{"formula": "rhombohedral Ge3As2Se6", "sg": "R-3m", "xc": "r²SCAN+D4", "net magnetic moment [μB per atom]": 0.00}
{"formula": "SrGaF5", "sg": "P212121", "xc": "r2SCAN", "hole mass (along a) [m_e]": 4.9, "hole mass (along b) [m_e]": 9.2, "hole mass (along c) [m_e]": 16}
{"formula": "claudetite II (As2O3)", "sg": "P2_1/c", "case": "electrons", "xc": "HSE06 + spin-orbit coupling", "Seebeck coefficient at 900 K (doping 1e+18 per cm³) [μV/K]": -732, "Seebeck coefficient at 900 K (doping 1e+19 per cm³) [μV/K]": -534, "Seebeck coefficient at 900 K (doping 1e+20 per cm³) [μV/K]": -338, "Seebeck coefficient at 900 K (doping 1e+21 per cm³) [μV/K]": -157}
{"formula": "MgCo2Si4O10F2", "sg": "P-1", "xc": "r²SCAN+U+rVV10", "density [g/cm³]": 3.36, "energy above competing phases [meV/atom]": 7}
{"formula": "rhombohedral Ca3NiPt8", "sg": "R-3m", "xc": "r2SCAN", "electrons per atom (filled shells, Ni 3d)": 8.8, "band centre from the Fermi level (filled shells, Ni 3d) [eV]": -1.63, "electrons per atom (filled shells, Pt 5d)": 9.1, "band centre from the Fermi level (filled shells, Pt 5d) [eV]": -3.27}
{"formula": "monoclinic Cu2ZnICl3", "sg": "Cm", "xc": "HSE06", "energy of mixing from Cu2ZnI4 and Cu2ZnCl4 in the P-42m structure [meV/atom]": 7.930}
{"formula": "C13H13ClN2O", "sg": "P-1", "xc": "r²SCAN+rVV10", "mean Bader basin volume (C) [Å³]": 10.0, "mean Bader basin volume (H) [Å³]": 4.8, "mean Bader basin volume (O) [Å³]": 20.1, "mean Bader basin volume (N) [Å³]": 13.6, "mean Bader basin volume (Cl) [Å³]": 33.0}
{"formula": "In0.875Al0.125As0.5P0.5/Ga0.25In0.75As heterojunction on InP(001)", "xc": "HSE06 + spin-orbit coupling", "electron barrier from the first layer into the second [eV]": -0.364, "hole barrier from the first layer into the second [eV]": -0.289, "calculated first layer's gap [eV]": 1.101, "calculated second layer's gap [eV]": 0.448}
{"formula": "chalcopyrite AgAlSe2", "case": "As substituting for Se (AsSe)", "xc": "HSE06", "transition level above valence band (+1/0) [eV]": 0.01, "transition level below conduction band (+1/0) [eV]": 2.30, "transition level above valence band (0/-1) [eV]": 1.12, "transition level below conduction band (0/-1) [eV]": 1.19}
{"formula": "(10-10) hexagonal BaSn3 surface", "sg": "P6_3/mmc", "case": "outermost layer Ba, subsurface Sn", "xc": "r2SCAN", "work function [eV]": 2.58}
{"formula": "Mn4Ni2Cu2N", "sg": "I4/mmm", "xc": "r2SCAN", "volume [Å³ per atom]": 11.8}
{"formula": "LiLuSiO4", "sg": "Pnma", "xc": "r2SCAN", "electron mass (along a) [m_e]": 0.51, "electron mass (along b) [m_e]": 0.52, "electron mass (along c) [m_e]": 0.55}
{"formula": "monoclinic CaMg5Pd6", "sg": "P2/m", "xc": "r2SCAN", "resistivity times mean free path along worst axis [×10⁻¹⁶ Ω m²]": 15.3}
{"formula": "rhombohedral MnSiO3", "sg": "R-3", "case": "+1.6% biaxial strain in the (0001) plane, other dimensions held", "xc": "r²SCAN+rVV10", "net magnetic moment [μB per atom]": 0.00}
{"formula": "triclinic AgGe2Te3", "sg": "P-1", "xc": "r²SCAN+rVV10", "volume [Å³ per atom]": 29.8}
{"formula": "C4H12O3P2", "sg": "C2/c", "xc": "r²SCAN+rVV10", "mean Bader charge (C) [e]": -0.79, "mean Bader charge (H) [e]": 0.08, "mean Bader charge (P) [e]": 3.42, "mean Bader charge (O) [e]": -1.55}
{"formula": "hexagonal LiBaSb", "sg": "P-6m2", "xc": "HSE06@PBE", "calculated band gap [eV]": 1.22}
{"formula": "CaLaCuSeS2", "sg": "Cmcm", "xc": "r2SCAN", "electronic permittivity": 6.23, "ionic permittivity": 8.45, "refractive index": 2.50, "birefringence": 0.188, "reflectance below the gap": 0.183, "electronic polarisability [Å³ per formula unit]": 21.8}
{"formula": "orthorhombic ScPtSi", "sg": "Pnma", "xc": "r2SCAN", "mean linear thermal expansion (1000 K) [ppm/K]": 9.6, "mean linear thermal expansion (1300 K) [ppm/K]": 9.7}
{"formula": "tetragonal BaCo4Sb2O12", "sg": "I4/m", "xc": "r²SCAN+U", "isochoric specific heat at 298 K [J/(g K)]": 0.408}
{"formula": "Ni2IrAu", "sg": "P4/mmm", "xc": "r2SCAN", "plasma frequency [eV]": 4.79, "rms Fermi velocity [×10⁵ m/s]": 3.57, "resistivity times mean free path [×10⁻¹⁶ Ω m²]": 8.55, "lowest plasma frequency [eV]": 3.55, "highest plasma frequency [eV]": 5.31, "resistivity times mean free path along best axis [×10⁻¹⁶ Ω m²]": 6.84}
{"formula": "tetragonal Na2MnGe2Se6", "sg": "I4/mcm", "xc": "r²SCAN0", "formation energy [eV per atom]": -0.85}
{"formula": "(10-10) rhombohedral Sc4PdNi3 surface", "sg": "R-3m", "case": "6.5 Å film", "xc": "HSE06", "remark": "doubtful: it includes the strain energy of another functional's geometry", "surface energy [J/m²]": 1.52}
{"formula": "CCl3F3Si", "sg": "C2/m", "case": "at 6 GPa", "xc": "HSE12", "calculated band gap [eV]": 8.05}
{"formula": "(0 0 1) orthorhombic LaPtGa2 surface", "sg": "Cmcm", "case": "8.6 Å film", "xc": "HSE06", "density of states within about 0.2 eV of the Fermi level [states/eV per atom]": 0.746}
{"formula": "orthorhombic Y2ZrPd3Al3", "sg": "Amm2", "xc": "r2SCAN", "volume [Å³ per atom]": 19.1}
{"formula": "alpha-Al2O3", "case": "O vacancy defect (VO)", "xc": "HSE06", "remark": "further charges may be stable", "emission width at 300 K (hole capture at charge 0) [eV]": 0.86}
{"formula": "monoclinic MnCoO4", "sg": "C2/m", "case": "sheet, 2 layers", "xc": "HSE06+D3(BJ)", "remark": "doubtful: this k-mesh is coarse for a metal", "surface electron affinity [eV]": 6.79}
{"formula": "orthorhombic Cs2TiF5", "sg": "Pmmm", "xc": "HSE06", "sizes of the largest moments within atomic spheres (Ti) [μB]": 0.71}
{"formula": "tetragonal Mn2Pd9Al", "sg": "P4/mmm", "case": "neutral Pd vacancy defect (VPd) (site 2 of 4), 48-atom cell", "xc": "PBEsol", "density of states within about 0.4 eV of the Fermi level [states/eV per atom]": 0.847, "spin polarisation near the Fermi level [%]": 9.30, "net spin moment of the cell [μB]": 33.91, "largest spin moment on one atom [μB]": 3.889}
{"formula": "tetragonal AuSi2", "sg": "I4/mmm", "xc": "optB88-vdW", "remark": "doubtful: it includes the strain energy of another functional's geometry", "energy relative to the Pbca structure [meV/atom]": 344.7}
{"formula": "monoclinic Cs4Sb2O5", "sg": "Cm", "xc": "r²SCAN+rVV10", "calculated non-polar reference's band gap [eV]": 2.65}